compound  space group  case  functional  remark  result  lab value
Zn2TeSe  Pmc21  -  PBEsol  -  directionally averaged hole effective mass (harmonic mean) 0.228 m0; G_Hill 25.40 GPa; aggregate Young's modulus Y (VRH) 66.30 GPa; maximum zone-centre vibrational frequency of the computational cell 215.1 cm^-1; ν_VRH 0.305; longitudinal acoustic velocity (polycrystalline average) 4.029 km s⁻¹  -
Si2As2O  Cmc21  -  revTPSS  -  directionally averaged hole effective mass (harmonic mean) 0.607 m0  -
ScAl2N3  P3m1  +3% uniaxial strain along [0001]  PBE  doubtful  directionally averaged hole effective mass (harmonic mean) 1.012 m0  -
GaP (gallium(III) phosphide)  -  -  PBEsol  -  directionally averaged hole effective mass (harmonic mean) 0.207 m0; G_Hill 53.11 GPa; aggregate Young's modulus Y (VRH) 132.1 GPa; stiffness matrix element C11 135.3 GPa; stiffness matrix element C12 61.08 GPa  hole mass 0.5 m_e (mean value), shear modulus 56.5 GPa, Young's modulus 140 GPa, C11 141.2 GPa (single crystal, 300 K), C12 62.4 GPa
K2ICl  P4/mmm  -  PBE  -  directionally averaged hole effective mass (harmonic mean) 1.198 m0; excess enthalpy over a mechanical mixture of Fm-3m KCl and Fm-3m KI 48.00 meV per atom  -
rocksalt sodium hydride  -  -  PBEsol  -  directionally averaged hole effective mass (harmonic mean) 1.409 m0; G_Hill 20.44 GPa; aggregate Young's modulus Y (VRH) 47.82 GPa; stiffness matrix element C11 47.81 GPa; stiffness matrix element C12 12.30 GPa  -
KO3Br  R3m  (0001) plane strained biaxially by +1.2%  PBEsol  -  directionally averaged hole effective mass (harmonic mean) 1.718 m0; strain energy per atom 0.478 meV per atom; ⟨σ∥⟩ (tension positive) 0.536 GPa  -
GaBP2  P3m1  (0001) plane strained biaxially by +3.6%  PBEsol  -  directionally averaged hole effective mass (harmonic mean) 0.306 m0; strain energy per atom 30.00 meV per atom; ⟨σ∥⟩ (tension positive) 8.076 GPa  -
HgCd2S3  P3m1  -  LDA  doubtful: the gap is so narrow that the bands may be inverted  directionally averaged hole effective mass (harmonic mean) 0.109 m0  -
Cd2Zn3S4Se  R3m  -  PBEsol  -  directionally averaged hole effective mass (harmonic mean) 0.299 m0  -
InP (indium(III) phosphide)  -  -1.5% [001] uniaxial strain  SCAN  -  directionally averaged hole effective mass (harmonic mean) 0.156 m0; strain energy per atom 1.401 meV per atom; σ_uniaxial (tensile > 0) -0.947 GPa  unstrained InP (F-43m): hole mass 0.64 m_e (weighted average)
zincblende cadmium(II) sulfide  -  at 2 GPa  PBEsol  -  directionally averaged hole effective mass (harmonic mean) 0.275 m0; G_Hill 16.05 GPa; aggregate Young's modulus Y (VRH) 44.76 GPa; stiffness matrix element C11 82.08 GPa; stiffness matrix element C12 65.25 GPa  CdS (P63mc) at ambient pressure: shear modulus 15 GPa, Young's modulus 42 GPa; CdS (wurtzite, P63mc) at ambient pressure: hole mass 0.8 m_e
antifluorite Li2Te  Fm-3m  -  vdW-DF  -  directionally averaged hole effective mass (harmonic mean) 0.533 m0  -
antifluorite Rb2Se  Fm-3m  -  r2SCAN  doubtful  directionally averaged hole effective mass (harmonic mean) 2.655 m0  -
marcasite FeS2  Pnnm  at 10 GPa  PBEsol  -  directionally averaged hole effective mass (harmonic mean) 0.649 m0  -
Sr3ZrTi2O9  P-3m1  -  LDA  doubtful  directionally averaged hole effective mass (harmonic mean) 1.145 m0  -